Simulation summary

Compound & Symmetry & Case & Functional & Defect formation enthalpy ΔH_f [eV] \\
\hline
Hf2Ta5MoC6 & P1 & neutral Hf vacancy (site 1 of 2), 28-atom cell, from the pure elements & DFT (r2SCAN) & 4.68 \\